Simulation summary

crystal; symmetry; method; result
BaFeCoP2; C2, monoclinic; r²SCAN; cell volume V (30 atoms) 529.3 Å³
Zn3S2F2; C2/c, monoclinic; r2SCAN+rVV10; "unit cell volume (28 atoms) 455.3 Å³; volume per atom 16.26 Å³"
TlScSiS4; C2/m, monoclinic; r²SCAN; "unit cell volume 709.2 Å³; number of formula units Z 4"
MgTiSb2O8; Immm, orthorhombic; r²SCAN; "unit-cell volume 266.2 Å³; number of formula units Z 2"
SnSi11; Pmm2, orthorhombic; PET-MAD-S 1.6 (machine-learned potential); "conventional cell volume 254.4 Å³; number of formula units Z 1"
BaMnF4; Cmc21, orthorhombic; MACE-MPA-0 (machine-learned potential); "unit cell volume 410.5 Å³; number of atoms in the cell 24"
Ba2Cd2Au4ZnAg; C222, orthorhombic; HISS; "volume of the unit cell 503.7 Å³; number of formula units Z 2"
AgAu3Al4O8; R-3m, rhombohedral; AM05; "unit cell volume (hexagonal axes, Z = 3) 530.4 Å³; volume per atom 11.05 Å³"
CaTlBi2; P4/mmm; r²SCAN; "cell volume 121.7 Å³; number of atoms in the cell 4; volume per atom 30.43 Å³"
rock-salt InN; Fm-3m; GGA-PBE; "unit cell volume 105.8 Å³; number of formula units Z 4; volume per atom 13.23 Å³"
alpha-WO3; P4/nmm, tetragonal; RPBE; conventional cell volume (8 atoms) 117.9 Å³
Mo3Co3Ge2Si2; Pm, monoclinic; GGA-PBEsol; "unit-cell volume 137.3 Å³; number of formula units Z 1"
alpha-Na2CO3; -; r²SCAN; volume of the conventional unit cell (12 atoms) 144.5 Å³
L12 Fe3Ga; -; r²SCAN; unit-cell volume (4 atoms) 48.32 Å³
CsCl-type RhAl; -; r²SCAN; cell volume V (2 atoms) 26.40 Å³
Nb6FePd; Pm-3, cubic; SevenNet-l3i5 (machine-learned potential); "volume of the unit cell 137.4 Å³; number of formula units Z 1; volume per atom 17.17 Å³"